Simulation summary

VLuO3 perovskite, (121) slab by r²SCAN+U → NH3 adsorption energy (ΔE_ads) at a cationic metal or metalloid center -1.40 eV